Computed values

When MnCu4Sn (F-43m) is calculated with r2SCAN, at 300 K with vibrations, the mean atomic volume at T = 300 K (r²SCAN, lattice vibrations included) is 14.07 Å³ per atom.